{"formula": "Sr2GeTe2F2", "sg": "P-4m2", "xc": "HSE06 hybrid DFT", "minimum optical phonon frequency ω_min at the Γ point (imaginary modes negative) [cm-1]": 31.42}
{"formula": "strontium monoxide (SrO)", "sg": "P42/mnm, tetragonal", "case": "in the BaO lattice", "xc": "SevenNet-0 (machine-learned potential)", "minimum optical phonon frequency ω_min at the Γ point (imaginary modes negative) [cm-1]": 57.77}
{"formula": "CdIr2Sn2", "sg": "P-3m1, trigonal", "xc": "HISS", "minimum optical phonon frequency ω_min at the Γ point (imaginary modes negative) [cm-1]": 80.50}
{"formula": "calcium disulphide (CaS2)", "sg": "Immm, orthorhombic", "xc": "LC-ωPBE", "minimum optical phonon frequency ω_min at the Γ point (imaginary modes negative) [cm-1]": 148.0}
{"formula": "HgAl2Se4", "sg": "P-42m, tetragonal", "xc": "HSE06 hybrid DFT", "minimum optical phonon frequency ω_min at the Γ point (imaginary modes negative) [cm-1]": 49.27}
{"formula": "Ba2RhTaO6", "sg": "Fm-3m, cubic", "xc": "DFT-LDA", "minimum optical phonon frequency ω_min at the Γ point (imaginary modes negative) [cm-1]": 128.6, "optical anisotropy Δn (ne − no)": 0.000}
{"formula": "ordered Ga0.25In0.75As", "sg": "Pmn21, orthorhombic", "xc": "PET-OMAD-S (machine-learned potential)", "minimum optical phonon frequency ω_min at the Γ point (imaginary modes negative) [cm-1]": 38.54}
{"formula": "ordered Mg1.75Zn0.25Ge", "sg": "P-43m, cubic", "xc": "SevenNet-0 (machine-learned potential)", "minimum optical phonon frequency ω_min at the Γ point (imaginary modes negative) [cm-1]": 76.99}
{"formula": "lead tetroxide (Pb3O4)", "sg": "Pbam, orthorhombic", "xc": "GGA-PBEsol", "minimum optical phonon frequency ω_min at the Γ point (imaginary modes negative) [cm-1]": 30.05, "average high-frequency dielectric constant": 6.874, "n∞ (orientational average)": 2.622, "experimental value": "Pb3O4 (minium): refractive index = 2.42 (at 589 nm, single value)"}
{"formula": "SrCd4", "sg": "I4/mmm", "xc": "PET-MAD-S 1.6 (machine-learned potential)", "remark": "doubtful: it relaxed to a cell whose proportions differ from the given one's by over 8%", "minimum optical phonon frequency ω_min at the Γ point (imaginary modes negative) [cm-1]": 42.85}
{"formula": "cubic rhenium(VI) oxide", "case": "at 6 GPa", "xc": "PET-OMAD-S (machine-learned potential)", "minimum optical phonon frequency ω_min at the Γ point (imaginary modes negative) [cm-1]": 353.9}
{"formula": "Ti2GeO", "sg": "R3m, rhombohedral", "xc": "r2SCAN meta-GGA", "minimum optical phonon frequency ω_min at the Γ point (imaginary modes negative) [cm-1]": 103.7}